{"compound": "HfNb3O6", "space_group": "R-3", "system": "(10-11) surface, ending in O over O and HfNb", "method": "r2SCAN", "outward displacement of the outermost O atoms relative to the slab centre [Å]": -0.05}
{"compound": "Cu7Ag", "space_group": "Pmmm", "system": "(001) surface, ending in half a plane of Ag over Cu", "method": "r2SCAN", "outward displacement of the outermost Ag atoms relative to the slab centre [Å]": -0.14}
{"compound": "orthorhombic LaGaO₃", "space_group": "Pnma", "system": "(011) surface, top layer a half layer of O, then a half layer of Ga, a half layer of O and LaO", "method": "r2SCAN", "outward displacement of the outermost O atoms relative to the slab centre [Å]": -0.19}
{"compound": "Ba4InIrO8", "space_group": "Cmmm", "system": "(111) surface, ending in O over 2 Ba", "method": "r2SCAN", "outward displacement of the outermost O atoms relative to the slab centre [Å]": -0.13}
{"compound": "Cu[B(OH)4]Cl", "space_group": "P4/n", "system": "(102) surface, ending in half a plane of H over O (out of OH), half a plane of Cu2O2H2Cl2, H (out of OH), BO, O, half a plane of H and 2 H", "method": "r2SCAN", "outward displacement of the outermost H atoms relative to the slab centre [Å]": -0.35}
{"compound": "cubic Ca₃SiO", "space_group": "Pm3̄m", "system": "(210) surface, top layer a half layer of CaSi, then Ca₂O", "method": "r2SCAN", "outward displacement of the outermost Si atoms relative to the slab centre [Å]": -0.40, "outward displacement of the outermost Ca atoms relative to the slab centre [Å]": -0.40}
{"compound": "tetragonal NH₄K₅Zn₄Sn₅S₁₇", "space_group": "I4̄m2", "system": "(100) surface, top layer S, then 2 K, Sn and ZnS₅", "method": "r2SCAN+rVV10", "outward displacement of the outermost S atoms relative to the slab centre [Å]": 0.08}
{"compound": "triclinic Nd(NH₂SO₃)₃·2H₂O", "space_group": "P1̄", "system": "(011̄) surface, top layer O (out of HO), then H, H (out of HO) and HSO", "method": "r2SCAN+rVV10", "outward displacement of the outermost O atoms relative to the slab centre [Å]": 0.01}
{"compound": "hexagonal GdH₃", "space_group": "P6₃/mmc", "system": "(0001) surface, top layer H, then GdH", "method": "r2SCAN", "outward displacement of the outermost H atoms relative to the slab centre [Å]": 0.02}
{"compound": "β′-NbRu", "system": "(110) surface, top layer NbRu, then NbRu", "method": "r2SCAN", "outward displacement of the outermost Ru atoms relative to the slab centre [Å]": -0.23, "outward displacement of the outermost Nb atoms relative to the slab centre [Å]": 0.03}
{"compound": "anti-K2NiF4-type Ca₄Bi₂O", "system": "(107) surface, top layer a half layer of CaBi₂, then Ca", "method": "r2SCAN+rVV10", "outward displacement of the outermost Bi atoms relative to the slab centre [Å]": -0.03, "outward displacement of the outermost Ca atoms relative to the slab centre [Å]": -0.12}
{"compound": "tetragonal AgRuO₄", "space_group": "I4₁/a", "system": "(001) surface, top layer 2 O, then AgRu, pattern: 1 of 2 that end so", "method": "r2SCAN", "outward displacement of the outermost O atoms relative to the slab centre [Å]": 0.08}
{"compound": "triclinic FeC₆H₂O₄N₂·2H₂O", "space_group": "P1̄", "system": "(100) surface, top layer H (out of H₂O), then HO (out of H₂O) and O", "method": "r2SCAN+rVV10", "outward displacement of the outermost H atoms relative to the slab centre [Å]": 0.11}
{"compound": "Sr4CaTe5", "space_group": "I4/mmm", "system": "(112) surface, ending in half a plane of CaTe over SrTe", "method": "r2SCAN+rVV10", "outward displacement of the outermost Te atoms relative to the slab centre [Å]": -0.12, "outward displacement of the outermost Ca atoms relative to the slab centre [Å]": -0.39}
{"compound": "Sc3Zn5", "space_group": "I4/mmm", "system": "(101) surface, ending in half a plane of Sc over Zn and Sc", "method": "r2SCAN", "outward displacement of the outermost Sc atoms relative to the slab centre [Å]": -0.15}
{"compound": "Cu9O2(PO4)4(OH)2", "space_group": "P-1", "system": "(010) surface, ending in O over CuO", "method": "r2SCAN", "outward displacement of the outermost O atoms relative to the slab centre [Å]": -0.19}
{"compound": "rhombohedral Rb₂Pb(SeO₄)₂", "space_group": "R3̄m", "system": "(0001) surface, top layer Rb, then 3 O", "method": "r2SCAN", "outward displacement of the outermost Rb atoms relative to the slab centre [Å]": -0.10}
{"compound": "rhombohedral Ca₃WO₆", "space_group": "R3̄", "system": "(011̄2) surface, top layer CaO₂, then Ca", "method": "r2SCAN", "outward displacement of the outermost O atoms relative to the slab centre [Å]": -0.04, "outward displacement of the outermost Ca atoms relative to the slab centre [Å]": -0.31}
{"compound": "orthorhombic ZnAlON", "space_group": "Pca2₁", "system": "(100) surface, top layer ZnAlON, then ZnAlON", "method": "r2SCAN", "outward displacement of the outermost O atoms relative to the slab centre [Å]": -0.08, "outward displacement of the outermost Zn atoms relative to the slab centre [Å]": -0.27, "outward displacement of the outermost Al atoms relative to the slab centre [Å]": -0.29, "outward displacement of the outermost N atoms relative to the slab centre [Å]": 0.00}
{"compound": "rhombohedral NaSnS₂", "space_group": "R3̄m", "system": "(101̄4) surface, top layer NaSnS₂, then NaSnS₂", "method": "r2SCAN", "outward displacement of the outermost S atoms relative to the slab centre [Å]": -0.27, "outward displacement of the outermost Na atoms relative to the slab centre [Å]": -0.05, "outward displacement of the outermost Sn atoms relative to the slab centre [Å]": 0.18}
{"compound": "cubic Y₄Ge₃", "space_group": "I4̄3d", "system": "(100) surface, top layer a half layer of Ge, then 2 Y", "method": "r2SCAN", "outward displacement of the outermost Ge atoms relative to the slab centre [Å]": -0.58}
{"compound": "tetragonal Zr₃Ge", "space_group": "P4₂/n", "system": "(100) surface, top layer Zr, then Ge and Zr", "method": "r2SCAN", "outward displacement of the outermost Zr atoms relative to the slab centre [Å]": -0.22}
{"compound": "orthorhombic Ru₂PdGa₃", "space_group": "Cmmm", "system": "(001) surface, top layer a half layer of Ga, then Ru₂Pd", "method": "r2SCAN", "outward displacement of the outermost Ga atoms relative to the slab centre [Å]": -0.24}
{"compound": "Zr2Te", "space_group": "Pnma", "system": "(001) surface, ending in half a plane of Zr over Te", "method": "r2SCAN", "outward displacement of the outermost Zr atoms relative to the slab centre [Å]": -0.46}
{"compound": "monoclinic AsSe₂", "space_group": "C2/m", "system": "(312̄) surface, top layer Se, then Se and Se", "method": "r2SCAN+rVV10", "outward displacement of the outermost Se atoms relative to the slab centre [Å]": 0.03}
{"compound": "orthorhombic Sr₅Cd₂Sb₅F", "space_group": "Cmcm", "system": "(100) surface, top layer Sr₅Cd₂Sb₅F, then Sr₅Cd₂Sb₅F", "method": "r2SCAN+rVV10", "outward displacement of the outermost Cd atoms relative to the slab centre [Å]": -0.11, "outward displacement of the outermost F atoms relative to the slab centre [Å]": -0.26}
{"compound": "marcasite-type OsAs₂", "system": "(110) surface, top layer As, then As and 2 Os", "method": "r2SCAN", "outward displacement of the outermost As atoms relative to the slab centre [Å]": -0.47}
{"compound": "cubic Cs₂AgBiBr₆", "space_group": "Fm3̄m", "system": "(100) surface, top layer a half layer of Cs₂Br₂, then AgBiBr₄", "method": "r2SCAN+rVV10", "outward displacement of the outermost Cs atoms relative to the slab centre [Å]": -0.46, "outward displacement of the outermost Br atoms relative to the slab centre [Å]": 0.10}
{"compound": "triclinic InV₂O₆", "space_group": "P1̄", "system": "(110) surface, top layer 2 O, then 2 O and V₂O", "method": "r2SCAN+U", "outward displacement of the outermost O atoms relative to the slab centre [Å]": -0.04}
{"compound": "monoclinic Bi₂Cu₃O₈", "space_group": "P2₁/c", "system": "(001) surface, top layer a half layer of Cu₂O₄, then BiO₂", "method": "r2SCAN", "outward displacement of the outermost O atoms relative to the slab centre [Å]": -0.05, "outward displacement of the outermost Cu atoms relative to the slab centre [Å]": -0.43}
{"compound": "beta′-CuZn", "system": "(100) surface, top layer a half layer of Zn, then Cu", "method": "r2SCAN", "outward displacement of the outermost Zn atoms relative to the slab centre [Å]": -0.18}
{"compound": "monoclinic C₈H₈Br₂CoN₂S₂", "space_group": "C2/c", "system": "(101̄) surface, top layer Br, then 2 H", "method": "r2SCAN+rVV10", "outward displacement of the outermost Br atoms relative to the slab centre [Å]": -0.09}